First-principles data

r2SCAN meta-GGA predicts that La<sub>2</sub>Sc<sub>2</sub>Sn<sub>2</sub>O (I4/mmm) has a magnetic moment per atom of 0.3 μ_B/atom.

r2SCAN meta-GGA gives MnTa<sub>2</sub>Se<sub>4</sub> (C2/m) (600 K) a median v<sub>g</sub> (heat carriers, highest-κ direction) of 1.5 km/s and a median relaxation time τ of the heat carriers in the direction of maximum thermal conductivity of 3.9 ps.

HSE06+D3 predicts that SO<sub>2</sub> (P2<sub>1</sub>) (P = 3 GPa) has a calculated E<sub>g</sub> of 3.7 eV.

r2SCAN meta-GGA predicts that Pd3Te8 (R-3) has a shear modulus of 29 GPa and a modulus of elasticity of 75 GPa.

r²SCAN+U predicts that ZnUSbO<sub>6</sub> (P-31c) has a magnitude of m<sub>s</sub>(U) with SOC of 0.87 μ_B.

r²SCAN+rVV10 predicts that P63mc CdSe(11-20) on Pm-3m Ca3SnO(110) has an ideal work of separation of 1.17 J/m², a shortest interatomic distance across the interface of 2.71 Å and an interface dipole (ID) of 2.23 eV.

HSE06 hybrid DFT gives Mg2Sn2Se3Te (Cm) a calculated E<sub>g</sub> of 0.7 eV.

r2SCAN meta-GGA predicts that Fe3Ga2 (R-3m) has a largest atomic magnetic moment of 2.42 μ_B, a net magnetization of 1.11 T, a modulus of the electron spin polarization P(E<sub>F</sub>) of 35 % and an energy change from FM to the most stable non-FM ordering of 13 meV per magnetic atom.

r²SCAN+rVV10 gives W<sub>5</sub>Si<sub>3</sub>(101) [I4/mcm] deposited on CoPt(101) [P4/mmm] an ideal work of separation of 4.25 J/m², a shortest interatomic distance across the interface of 2.38 Å and a contact potential V<sub>c</sub> of -0.29 eV.

r²SCAN+D3(BJ) gives 2H-NbS<sub>2</sub> a softest optical mode frequency at q = 0 (negative if unstable) of 33.94 1/cm.

r2SCAN meta-GGA gives Ho<sub>6</sub>Co<sub>2</sub>Ga (Immm) an E<sub>f</sub> of -0.3 eV atom⁻¹.

HSEsol predicts that BaMnOsO<sub>6</sub> (P312) (-4.5% (0001) biaxial strain) has a calculated E<sub>g</sub> of 0.0 eV.

r2SCAN meta-GGA gives CuZnSe<sub>2</sub> (R3m) a bare intraband plasma frequency ħω_p of 3.63 eV, a smallest principal Drude plasma energy ħω_p of 3.20 eV, a lowest-energy plasmon of 1.94 eV, a transparency bandwidth above the plasmon resonance of 1.57 eV, a solar absorptance at zero transmittance of 52 % and a luminous transmittance of a 10 nm thick film of 92 %.

r2SCAN meta-GGA predicts that HgZn4STe4 (I-4) has an E<sub>f</sub> of -0.5 eV atom⁻¹.

HSE06 hybrid DFT predicts that MnCrVSe<sub>4</sub> (Cm) has a calculated bandgap E<sub>g</sub> for a single spin orientation of 1.83 eV.

HSE06 hybrid DFT gives Ra<sub>2</sub>BiCmO<sub>6</sub> (C2/m) a calculated E<sub>g</sub> of 2.0 eV.